{"formula": "WZrMo2S8", "sg": "No. 187", "xc": "rVV10", "volume of the conventional unit cell [Å³]": 234.4, "number of atoms in the cell": 12, "volume per atom [Å³]": 19.54}
{"formula": "Y2MnFeO6", "sg": "No. 14", "xc": "r2SCAN meta-GGA", "volume of the conventional unit cell (20 atoms) [Å³]": 223.8, "volume per atom [Å³]": 11.19}